Ni(BF4)2 (space group C2/c) by r²SCAN+U+rVV10 -> isochoric heat capacity (50 K) 43 J/(mol K), isochoric heat capacity (100 K) 87 J/(mol K), isochoric heat capacity (200 K) 148 J/(mol K), isochoric heat capacity (298 K) 187 J/(mol K), isochoric heat capacity (600 K) 240 J/(mol K), isochoric heat capacity (1000 K) 260 J/(mol K)
Sr2Ca7 (space group P-62m) by r²SCAN -> energy above hull 47 meV/atom, cohesive energy 1.98 eV/atom, states at Fermi level 1.18 per eV per atom, unenhanced Sommerfeld coefficient 25.02 mJ/(mol K²), density 1.83 g/cm³
Ni3ScSr2As4 (space group P-4m2) by r²SCAN -> energy above hull 93 meV/atom, cohesive energy 4.17 eV/atom, states at Fermi level 0.40 per eV per atom, unenhanced Sommerfeld coefficient 9.4 mJ/(mol K²), density 6.16 g/cm³
NiBa2SbO6 (space group Fm-3m) by PBEsol+DMFT -> electronic heat capacity coefficient γ 11.56 mJ/(mol K²)
B19 TiAu (space group Pmma), -2% biaxial strain in the (100) plane by PBEsol+DMFT -> electronic heat capacity coefficient γ 14.240 mJ/(mol K²)
Cd7Te6S (space group R3m) by r²SCAN, harmonic -> ratio of the lowest phonon gap's upper edge to its lower (1 if there is no gap) by r2SCAN 1.18, zero-point energy by r2SCAN 19.8 meV per atom, vibrational entropy at 298 K by r2SCAN 655 J/(mol K)
AlTi3C (space group Pm-3m) by PBEsol+DMFT -> electronic heat capacity coefficient γ 7.590 mJ/(mol K²)
Si (space group Ia-3), pressure: 2 GPa by PBEsol -> lowest optical phonon at the zone centre (negative if imaginary) 137.7 cm⁻¹, heat capacity at constant pressure at 300 K 20.43 J/(mol K) [experiment: Si (α) at ambient pressure: heat capacity 19.7 J/(mol K)]
PaGaTe (space group I4/mmm) by r²SCAN+rVV10 -> energy above hull 42 meV/atom, cohesive energy 4.83 eV/atom, states at Fermi level 0.76 per eV per atom, unenhanced Sommerfeld coefficient 5.37 mJ/(mol K²), density 9.59 g/cm³, formation energy with spin-orbit coupling -0.722 eV/atom
BiCuBaSb (space group P4/nmm) by r²SCAN+rVV10 -> energy above hull 39 meV/atom, cohesive energy 3.54 eV/atom, states at Fermi level 0.50 per eV per atom, unenhanced Sommerfeld coefficient 4.68 mJ/(mol K²), density 7.47 g/cm³, formation energy with spin-orbit coupling -0.631 eV/atom
AlV2 (space group I4/mmm) by r²SCAN -> cohesive energy 4.54 eV/atom, states at Fermi level 0.84 per eV per atom, unenhanced Sommerfeld coefficient 5.97 mJ/(mol K²), density 5.05 g/cm³
Co7W (space group P-6m2) by r²SCAN -> volume at 300 K 11.25 Å³/atom, static bulk modulus 228 GPa, electrons part of heat capacity 5.6 J/(mol K)
CoIr (space group I4_1/amd) by PBEsol+DMFT -> electronic heat capacity coefficient γ 10.574 mJ/(mol K²)
BiAu2Ag5 (space group Immm) by r²SCAN -> energy above hull 105 meV/atom, cohesive energy 2.88 eV/atom, states at Fermi level 0.28 per eV per atom, unenhanced Sommerfeld coefficient 5.36 mJ/(mol K²), density 12.33 g/cm³, formation energy with spin-orbit coupling 0.065 eV/atom
Mg6Ge2Si (space group Immm) by r²SCAN -> vibrational entropy (50 K) 13.5 J/(mol K), vibrational entropy (100 K) 63.9 J/(mol K), vibrational entropy (200 K) 170.1 J/(mol K), vibrational entropy (298 K) 248.4 J/(mol K), vibrational entropy (600 K) 397.8 J/(mol K), vibrational entropy (1000 K) 511.2 J/(mol K)
Ti8CoNi3 (space group P4/mmm) by r²SCAN -> energy above hull 4 meV/atom, cohesive energy 4.95 eV/atom, states at Fermi level 0.69 per eV per atom, unenhanced Sommerfeld coefficient 19.7 mJ/(mol K²), density 5.93 g/cm³
Mg2AgF5 (space group Cmcm) by r²SCAN -> vibrational entropy (50 K) 18.4 J/(mol K), vibrational entropy (100 K) 55.2 J/(mol K), vibrational entropy (200 K) 131.2 J/(mol K), vibrational entropy (298 K) 193.6 J/(mol K), vibrational entropy (600 K) 320.8 J/(mol K), vibrational entropy (1000 K) 420.0 J/(mol K)
AlSe (space group P-6m2) by r²SCAN+rVV10 -> isochoric heat capacity (50 K) 13.4 J/(mol K), isochoric heat capacity (100 K) 25.8 J/(mol K), isochoric heat capacity (200 K) 39.6 J/(mol K), isochoric heat capacity (298 K) 44.6 J/(mol K), isochoric heat capacity (600 K) 48.4 J/(mol K), isochoric heat capacity (1000 K) 49.4 J/(mol K)
ScCuZn (space group Amm2) by r²SCAN -> energy above hull 12 meV/atom, cohesive energy 3.46 eV/atom, states at Fermi level 0.61 per eV per atom, unenhanced Sommerfeld coefficient 4.32 mJ/(mol K²), density 6.19 g/cm³
Mo8Ti (space group I4/mmm) by PBEsol+DMFT -> electronic heat capacity coefficient γ 13.050 mJ/(mol K²)
AuRhIrLa2 (space group Pm) by PBEsol+DMFT -> electronic heat capacity coefficient γ 6.985 mJ/(mol K²)
In3Rh4Sc (space group C2/m) by PBEsol+DMFT -> electronic heat capacity coefficient γ 8.864 mJ/(mol K²)
Al3ZnMg (space group P2_1/m) by r²SCAN -> energy above hull 106 meV/atom, cohesive energy 2.74 eV/atom, states at Fermi level 0.38 per eV per atom, unenhanced Sommerfeld coefficient 4.50 mJ/(mol K²), density 3.24 g/cm³
ZrLa2Se5 (space group Pnma) by r²SCAN+rVV10 -> isochoric heat capacity (50 K) 74.4 J/(mol K), isochoric heat capacity (100 K) 144.8 J/(mol K), isochoric heat capacity (200 K) 183.2 J/(mol K), isochoric heat capacity (298 K) 192.0 J/(mol K), isochoric heat capacity (600 K) 197.6 J/(mol K), isochoric heat capacity (1000 K) 199.2 J/(mol K)
Mo3V5 (space group Cmmm) by r²SCAN -> energy above hull 24 meV/atom, cohesive energy 5.12 eV/atom, states at Fermi level 1.05 per eV per atom, unenhanced Sommerfeld coefficient 19.68 mJ/(mol K²), density 7.99 g/cm³
trirutile Ta2CoO6 by r²SCAN+U -> vibrational entropy (50 K) 14.4 J/(mol K), vibrational entropy (100 K) 46.8 J/(mol K), vibrational entropy (200 K) 117.0 J/(mol K), vibrational entropy (298 K) 179.1 J/(mol K), vibrational entropy (600 K) 313.2 J/(mol K), vibrational entropy (1000 K) 422.1 J/(mol K)
CuPdPtHf (space group I-4m2) by PBEsol+DMFT -> electronic heat capacity coefficient γ 3.508 mJ/(mol K²)
Zn3V4Zr2N3 (space group C2/c) by r²SCAN -> energy above hull 14 meV/atom, cohesive energy 5.05 eV/atom, states at Fermi level 0.46 per eV per atom, unenhanced Sommerfeld coefficient 13.1 mJ/(mol K²), density 6.91 g/cm³
Ti7As2S2 (space group Imm2) by r²SCAN -> energy above hull 68 meV/atom, cohesive energy 5.11 eV/atom, states at Fermi level 0.54 per eV per atom, unenhanced Sommerfeld coefficient 14.0 mJ/(mol K²), density 5.41 g/cm³
Zn3RhY2 (space group Cm) by r²SCAN -> energy above hull 41 meV/atom, cohesive energy 3.58 eV/atom, states at Fermi level 0.62 per eV per atom, unenhanced Sommerfeld coefficient 8.76 mJ/(mol K²), density 6.88 g/cm³
Ge by r²SCAN -> mean linear thermal expansion coefficient at 300 K 6.269 10⁻⁶/K, mean Grüneisen parameter at 300 K 0.801, heat capacity at constant pressure at 300 K 23.13 J/(mol K), entropy at 298.15 K 31.20 J/(mol K) [experiment: linear thermal expansion coefficient 5.8 10⁻⁶/K (diamond), Grüneisen parameter 0.7 (single crystal, from expansion and compressibility), heat capacity 23.38 J/(mol K) (diamond structure, 300 K), standard entropy 31.1 J/(mol K) (cubic, 298 K)]
La2MgPdO6 (space group P21/c) by r²SCAN -> isochoric heat capacity (50 K) 31 J/(mol K), isochoric heat capacity (100 K) 84 J/(mol K), isochoric heat capacity (200 K) 160 J/(mol K), isochoric heat capacity (298 K) 198 J/(mol K), isochoric heat capacity (600 K) 234 J/(mol K), isochoric heat capacity (1000 K) 244 J/(mol K)